Mn1 O7 Sr3 Ti1 in I4mm, No. 107 by r2SCAN+U -> high-frequency edge of the phonon DOS 858 1/cm, frequency of the uppermost LO branch as q → 0 712 1/cm, average phonon frequency 314 1/cm, Debye temperature θ_D from the average phonon frequency 602 K, max. phononic bandgap width 29 1/cm, zero-point energy (ZPE) 58.3 meV/atom
AgPdF4 in C2/m by DFT (r2SCAN) (remark: may be too low, without LO-TO splitting) -> high-frequency edge of the phonon DOS 545 1/cm
CoRhF6 in P-1 by r2SCAN+U -> high-frequency edge of the phonon DOS 634 1/cm, frequency of the uppermost LO branch as q → 0 634 1/cm, average phonon frequency 305 1/cm, Debye temperature θ_D from the average phonon frequency 584 K, max. phononic bandgap width 108 1/cm, zero-point energy (ZPE) 56.6 meV/atom
rodolicoite (FePO4) by r2SCAN+U -> high-frequency edge of the phonon DOS 1168 1/cm, frequency of the uppermost LO branch as q → 0 1162 1/cm, average phonon frequency 486 1/cm, Debye temperature θ_D from the average phonon frequency 933 K, max. phononic bandgap width 330 1/cm, zero-point energy (ZPE) 90.4 meV/atom